According to r2SCAN+rVV10, orthorhombic ordered ZrI₁.₅Cl₁.₅ (Amm2) has a field gradient Vzz (Zr) of -12.5 ×10²¹ V/m², a field gradient's asymmetry (Zr) of 0.19, a quadrupole coupling size (Zr) of 53.4 MHz and a highest NQR line (Zr) of 15.9 MHz.